## half-Heusler ErNiBi (F-43m)
LDA+U results
magnetic moment: 1.00 μB per atom